Computed values

1. As2S2Se [P21/c], selenium vacancy (V_{Se}), in the growth limit that most favours this defect: r2SCAN+rVV10 with HSE06 band edges (remark: further charges may be stable) formation energy for E_F in the middle of the band gap 1.51 eV
2. InGeSe [R-3m], O on Se's site, in the growth that favours it most: r2SCAN+rVV10 with HSE06 band edges formation energy for E_F in the middle of the band gap 0.79 eV
3. tin(IV) selenite [P21/c], fluorine substituting for oxygen (F_{O}), Wyckoff position 4e (0.28, 0.16, 0.2), at the chemical potential limit most favorable to the defect: r2SCAN with HSE06 band edges formation energy for E_F in the middle of the band gap 0.89 eV
4. Cu2CdGeTe2Se2 [Fmm2], In on Cd's site, in the growth that favours it most: r2SCAN+rVV10 with HSE06 band edges formation energy for E_F in the middle of the band gap 0.33 eV
5. ZnPdF6 [R-3], Cl on F's site, in the growth that favours it most: r2SCAN with HSE06 band edges formation energy for E_F in the middle of the band gap 1.69 eV
6. F2OPt [Pca21], fluorine-on-oxygen antisite (F_{O}), in equilibrium with the host's decomposition products: r2SCAN+rVV10 with HSE06 band edges formation energy for E_F in the middle of the band gap 1.10 eV
7. B1 yttrium nitride, carbon substituting for nitrogen (C_{N}), in the growth limit that most favours this defect: r2SCAN with HSE06 band edges formation energy for E_F in the middle of the band gap 1.12 eV
8. α-titanium nitride iodide [Pmmn], iodine vacancy (V_{I}), in equilibrium with the host's decomposition products: r2SCAN+rVV10 with HSE06 band edges formation energy for E_F in the middle of the band gap 0.53 eV